hexagonal Sc$_3$Tc (space group P6$_3$/mmc) was studied in DFT (r2SCAN), where its volume of the unit cell (8 atoms) equals 159.6 Å³.